Simulation summary

## ZrO4Se (Pnma, orthorhombic)
r2SCAN+rVV10 results
total spin moment: 0.00 μB per formula unit